Computed values

Calculations on BeI<sub>2</sub> (Ibam, orthorhombic) with HSE06+D3 yield a volume of the conventional unit cell of 383.4 Å³ and a number of atoms in the cell of 12.